Computed values

LiCaAs (space group P-6m2, No. 187) was studied in r2SCAN+D3(BJ), where its cell volume equals 63.06 Å³ and its number of formula units Z equals 1.
Within PET-OMAD-S (machine-learned potential), Nb3Pd2 (space group I4/mmm, No. 139) is found to have a unit-cell volume of 161.3 Å³ and a number of formula units Z of 2.
In3SbAs2 (space group Cmc2_1, No. 36) was studied in BLYP+D3(BJ), where its volume of the unit cell equals 747.3 Å³ and its number of formula units Z equals 4.
Ge2ZrSiN4 (space group I-4, No. 82) was studied in DFT (PBE), where its unit cell volume (16 atoms) equals 234.3 Å³ and its volume per atom equals 14.64 Å³.
Pt2SSe3 (space group P-1) was studied in vdW-DF-cx, where its unit cell volume equals 246.6 Å³ and its number of formula units Z equals 2.
Within r2SCANh, Nb3SiN (space group Cmcm) is found to have a volume of the conventional unit cell (20 atoms) of 279.8 Å³.
Within r2SCAN+rVV10, TlMo3Re3Te6Se2 (space group R3, No. 146) is found to have a conventional cell volume (hexagonal axes, 45 atoms) of 1098 Å³ and a volume per atom of 24.39 Å³.
As5P3 (space group P1, No. 1) was studied in rVV10, where its unit cell volume (8 atoms) equals 184.9 Å³.
Within DFT (PBEsol), Nb2BC (space group Cmcm) is found to have a unit cell volume of 180.6 Å³ and a number of atoms in the cell of 16.
Within r2SCAN+U, Sr3NiO4 (space group R-3c, No. 167) is found to have a cell volume V (hexagonal axes, 48 atoms) of 745.0 Å³.
Within r2SCAN meta-GGA, SrCa2O3 (space group Immm) is found to have a conventional cell volume of 179.2 Å³ and a number of atoms in the cell of 12.
PbMg15W8O40 (space group Cm, No. 8) was studied in r2SCANh, where its conventional cell volume (Z = 2) equals 1564 Å³ and its volume per atom equals 12.22 Å³.